{"formula": "Cd2Sb2O7", "sg": "Fd-3m", "xc": "a search for surface states (r2SCAN)", "remark": "may differ on a face or cut of like energy", "calculated band gap at the surface [eV]": 0.31}
{"formula": "Ag9GaS6", "sg": "P1, no. 1", "case": "electrons in the conduction band", "xc": "r2SCAN + SOC", "remark": "The undoped crystal's own electrons and holes change the coefficient by 10 μV/K or more up to 10¹⁸ per cm³ at 600 K and up to 10¹⁹ at 900 K, and the second set's often at heavier doping and lower temperature too. Those values hang on the gap, and on giving electrons and holes the same relaxation time. r2SCAN usually makes a gap too narrow. HSE06 gives these bands a gap of 0.89 eV", "peak relaxation-time-normalized power factor at 300 K [×10¹⁰ W/(m K² s)]": 1.3, "peak relaxation-time-normalized power factor at 600 K [×10¹⁰ W/(m K² s)]": 3.6, "peak relaxation-time-normalized power factor at 900 K [×10¹⁰ W/(m K² s)]": 6.7}